In3ClF2 (space group P4/nmm) was studied in r²SCAN+rVV10, where its total spin moment per formula unit equals 0.00 μB.
Ni2NaSi2 (space group I4/mmm) was studied in r²SCAN, where its total spin moment per formula unit equals 0.00 μB.
CoGaAlO4 (space group Imma) was studied in r²SCAN+U, where its total spin moment per formula unit equals 0.00 μB.
C15 LuFe2 (space group Fd-3m) was studied in revPBE+D3, where its total spin moment per formula unit equals 2.91 μB.
Ir2TaLi (space group Fm-3m) was studied in r²SCAN, where its total spin moment per formula unit equals 0.00 μB.
GaFe3 (space group Cmcm) was studied in v2-sregTM (remark: another spin order may be lower), where its total spin moment per formula unit equals 6.64 μB.
Within r²SCAN+rVV10, NbBiSbSe6 (space group P2_1/m) is found to have a total spin moment per formula unit of 0.00 μB.
FeAlCo2 (space group P4/mmm) was studied in r²SCAN, where its total spin moment per formula unit equals 5.01 μB.
Within r²SCAN, PdNi3Co12 (space group P-6m2) (remark: another spin order may be lower) is found to have a total spin moment per formula unit of 24.26 μB.
Ru2MnO4 (space group I4_1/amd) was studied in r²SCAN (remark: another spin order may be lower), where its total spin moment per formula unit equals 3.0 μB.
Within r²SCAN+rVV10, Zn12Nb4Sr2Na (space group R3m) is found to have a total spin moment per formula unit of 0.00 μB.
Within r²SCAN, CoMoN2 (space group P63/mmc) is found to have a total spin moment per formula unit of 0.00 μB.
Al5RuMn4 (space group P4/m) was studied in r²SCAN, where its total spin moment per formula unit equals 0.00 μB.
L10 CoPt (space group P4/mmm) was studied in HSE, where its total spin moment per formula unit equals 2.51 μB.
Within r²SCAN, Hg3KCs4F12 (space group Im-3m) is found to have a total spin moment per formula unit of 1.0 μB.
Within GGA-PBEsol, ReSrBa2O6 (space group I4/m) is found to have a total spin moment per formula unit of 0.45 μB.
C38-type AlMnGe was studied in SOGGA, where its total spin moment per formula unit equals 1.80 μB.
ScNbSi (space group P4/nmm) was studied in revTPSS (remark: the magnetic order is undecided), where its total spin moment per formula unit equals 0.10 μB.
Within r²SCAN, Zr2TaB6 (space group P6/mmm) is found to have a total spin moment per formula unit of 0.00 μB.
V2Ni3Pd4 (space group C2/m) was studied in r²SCAN, where its total spin moment per formula unit equals 0.00 μB.
Ca3CsO (space group Amm2) was studied in r²SCAN, where its total spin moment per formula unit equals 0.00 μB.
Within r²SCAN, In3Na2Ge3 (space group P6_3cm) is found to have a total spin moment per formula unit of 0.00 μB.
Within r²SCAN, Mn4Ca3Sr3O14 (space group Cm) is found to have a total spin moment per formula unit of 0.00 μB.
Ag15Hg(AsO4)(SO4)3Te4 (space group R3) was studied in r²SCAN, where its total spin moment per formula unit equals 0.00 μB.